First-principles data

crystal	symmetry	method	remark	result
DyO(OH)	No. 113	r2SCAN meta-GGA	-	unit cell volume (Z = 4) 167.2 Å³
InGa2Se3	No. 12	r2SCAN+rVV10	-	cell volume V 634.8 Å³; number of atoms in the cell 24
ordered Mg0.25Zn0.75O	No. 9	rigid-ion Morse (force field)	-	cell volume (32 atoms) 375.6 Å³; volume per atom 11.74 Å³
Nb4C3	Fmmm	PET-OMAD-S (machine-learned potential)	-	cell volume V 345.7 Å³; number of atoms in the cell 28; volume per atom 12.35 Å³
TaVCrRu	No. 99	HSEsol	-	cell volume (Z = 1) 54.07 Å³
Pd2Au2Zn	No. 69	HSEsol	-	volume of the conventional unit cell 302.5 Å³; number of atoms in the cell 20
Sc2PtRh7In6	No. 6	PET-OMat-S (machine-learned potential)	-	volume of the conventional unit cell 272.2 Å³; number of formula units Z 1; volume per atom 17.02 Å³
Ta8SeS3	No. 107	r2SCAN+D3(BJ)	-	volume of the conventional unit cell 416.1 Å³; number of formula units Z 2; volume per atom 17.34 Å³
ScZr2Al	No. 139	r2SCAN meta-GGA	-	volume of the conventional unit cell 168.9 Å³; number of atoms in the cell 8
Zr4NbC4	No. 87	HSE12s	-	conventional cell volume 249.8 Å³; number of atoms in the cell 18
Hf2Au	I4/mmm	SevenNet-l3i5 (machine-learned potential)	-	cell volume 123.8 Å³; number of formula units Z 2
Ag7Au2Cu	Pm	HISS	-	volume of the conventional unit cell 171.3 Å³; number of formula units Z 1
clinoenstatite-type MgGeO3	-	MACE-MPA-0 (machine-learned potential)	-	conventional cell volume (Z = 8) 453.8 Å³; volume per atom 11.34 Å³
ZrCo6Ge3Si3	No. 187	DFT (PBE)	-	conventional cell volume 165.4 Å³; number of formula units Z 1
In2AlPAs2	Cm	PET-OMat-S (machine-learned potential)	-	unit cell volume (Z = 2) 315.9 Å³; volume per atom 26.33 Å³
BaPdO3	No. 221	r2SCAN meta-GGA	-	unit cell volume 66.56 Å³; number of atoms in the cell 5; volume per atom 13.31 Å³
Na2LiF3	No. 71	PBE+D3(BJ)	-	unit cell volume (12 atoms) 132.2 Å³
wurtzite CdSe	P63mc	bond-order (force field)	-	conventional cell volume (4 atoms) 110.5 Å³
Hf3ScTa4Ga4	No. 107	PET-OMat-S (machine-learned potential)	-	cell volume V 457.1 Å³; number of formula units Z 2
NiPb	No. 129	r2SCAN meta-GGA	-	cell volume V 415.8 Å³; number of atoms in the cell 20
YCd2PO6	No. 148	SevenNet-0 (machine-learned potential)	-	conventional cell volume (hexagonal axes) 347.1 Å³; number of formula units Z 3
NaAlTi3O8	No. 8	r2SCAN meta-GGA	-	volume of the conventional unit cell (Z = 2) 279.2 Å³
Ga2Al3P5	Cm	MACE-MPA-0 (machine-learned potential)	-	cell volume 416.0 Å³; number of formula units Z 2
Mo3N	No. 182	BEEF-vdW	-	conventional cell volume 106.9 Å³; number of atoms in the cell 8
In3AlAs4	No. 6	PET-OMat-S+D3(BJ) (machine-learned potential)	-	cell volume V 215.8 Å³; number of formula units Z 1; volume per atom 26.98 Å³
LaBi2Pb	P4/mmm	DFT-LDA	-	volume of the unit cell (4 atoms) 117.7 Å³
Cr3Ir5	No. 38	r2SCAN meta-GGA	-	conventional cell volume 218.7 Å³; number of formula units Z 2
Cs2HgSiSe4	I-4	DFT-LDA	-	unit cell volume (16 atoms) 498.7 Å³; volume per atom 31.17 Å³
Re2Al	No. 139	MS2	-	unit cell volume 84.18 Å³; number of atoms in the cell 6
L12 YbIn3	-	r2SCANh	-	volume of the unit cell (4 atoms) 98.36 Å³
CsSnI3	No. 62	vdW-DF-cx	it relaxed far from the starting structure	cell volume 904.4 Å³; number of formula units Z 4; volume per atom 45.22 Å³
Sr2Pb2CuFeO6	No. 30	r2SCAN+U	-	cell volume 373.4 Å³; number of atoms in the cell 24